| formula | space group | functional | cell volume [Å³] | number of atoms in the cell |
|---|---|---|---|---|
| ordered Cd0.5Hg0.5Se | P3m1, trigonal | r²SCAN | 233.8 | 8 |